MgZr3P (space group Pm-3m) by MACE-MPA-0 (machine-learned potential) => conventional cell volume 117.6 Å³, number of atoms in the cell 5, volume per atom 23.53 Å³
ZrP2O7 (space group Pnnm) by r²SCAN => unit cell volume 313.8 Å³, number of formula units Z 2
Ag6Ba2Cs (space group P6/mmm, no. 191) by r²SCAN => unit cell volume (Z = 1) 285.2 Å³
Au4GaIn2La2Zn (space group C222, no. 21) by HSE => volume of the unit cell (20 atoms) 454.5 Å³, volume per atom 22.73 Å³